{"compound": "Ni3TeO6", "space_group": "R3", "method": "PBEsol", "remark": "not the ground state", "cell volume V (hexagonal axes) [Å³]": 306.4, "number of formula units Z": 3, "volume per atom [Å³]": 10.21}
{"compound": "HfSeH₂", "space_group": "No. 166", "method": "SCAN+rVV10", "cell volume V (hexagonal axes, Z = 6) [Å³]": 303.0, "volume per atom [Å³]": 12.62}
{"compound": "Si₅C₄Ge", "space_group": "No. 160", "method": "rVV10", "remark": "doubtful: the cells may differ in a second way, such as a distortion that only some of them made, so their differences needn't come from the stated change", "cell volume V (hexagonal axes) [Å³]": 397.3, "number of atoms in the cell": 30}
{"compound": "CaHf₂N₃", "space_group": "No. 71", "method": "r2SCAN+rVV10", "cell volume V [Å³]": 146.2, "number of atoms in the cell": 12}
{"compound": "BaMn₂BiAs", "space_group": "No. 107", "method": "r²SCAN", "remark": "not the ground state; doubtful: it relaxed to a cell whose proportions differ from the given one's by over 8%", "cell volume V (Z = 2) [Å³]": 271.2}
{"compound": "YZrZn₂", "space_group": "No. 123", "method": "PBEsol", "cell volume V (4 atoms) [Å³]": 78.66, "volume per atom [Å³]": 19.66}
{"compound": "La₆TiNbBi₁₀", "space_group": "No. 162", "method": "PBEsol", "cell volume V (18 atoms) [Å³]": 515.3}
{"compound": "CaTi₂Bi₂O", "space_group": "No. 123", "method": "r²SCAN", "cell volume V [Å³]": 133.9, "number of atoms in the cell": 6}
{"compound": "Mo₄SSe₇", "space_group": "No. 8", "method": "PBE+D3(BJ)", "cell volume V (24 atoms) [Å³]": 466.4, "volume per atom [Å³]": 19.43}
{"compound": "ZrNbO₄", "space_group": "No. 123", "method": "PBEsol", "cell volume V [Å³]": 62.74, "number of formula units Z": 1}
{"compound": "RuCo₂Ni₂Al₅", "space_group": "No. 38", "method": "r²SCAN", "cell volume V [Å³]": 239.7, "number of atoms in the cell": 20, "volume per atom [Å³]": 11.98}
{"compound": "Ag₂ZnPbS₄", "space_group": "No. 121", "method": "SevenNet-0 (machine-learned potential)", "cell volume V (Z = 2) [Å³]": 389.4}
{"compound": "Mn₂TiN₃", "space_group": "No. 123", "method": "r²SCAN", "cell volume V [Å³]": 112.4, "number of atoms in the cell": 12}
{"compound": "Mn₂TiNbO₆", "space_group": "No. 146", "method": "r²SCAN", "cell volume V (hexagonal axes, 30 atoms) [Å³]": 332.4}
{"compound": "silver chloride", "space_group": "No. 186", "method": "PBEsol", "cell volume V (Z = 2) [Å³]": 101.7, "volume per atom [Å³]": 25.43}
{"compound": "Ni₂CuSn", "space_group": "No. 216", "method": "r²SCAN", "cell volume V (16 atoms) [Å³]": 208.8}
{"compound": "Rb₂PdAu₂", "space_group": "No. 64", "method": "r2SCAN+rVV10", "cell volume V (Z = 4) [Å³]": 549.8}
{"compound": "Ti2Ir2Co2CdGa", "space_group": "P-4m2", "method": "PET-OMat-S (machine-learned potential)", "cell volume V [Å³]": 114.5, "number of atoms in the cell": 8, "volume per atom [Å³]": 14.31}
{"compound": "La5Ag", "space_group": "P4/mmm", "method": "r2SCAN+rVV10", "cell volume V [Å³]": 194.7, "number of formula units Z": 1}
{"compound": "Y₄RhCu₃", "space_group": "No. 25", "method": "r²SCAN", "cell volume V [Å³]": 171.7, "number of formula units Z": 1}
{"compound": "rock-salt niobium carbide", "method": "r²SCAN", "cell volume V [Å³]": 89.83, "number of formula units Z": 4}
{"compound": "MgZnO2", "space_group": "I-42d", "method": "PBE+D3", "cell volume V [Å³]": 195.1, "number of formula units Z": 4}
{"compound": "Cu₂SiP₂Cl₂", "space_group": "No. 42", "method": "PET-OMat-S (machine-learned potential)", "cell volume V (Z = 4) [Å³]": 652.1, "volume per atom [Å³]": 23.29}
{"compound": "Sr₂OS", "space_group": "No. 166", "method": "PBEsol", "cell volume V (hexagonal axes, 12 atoms) [Å³]": 256.9}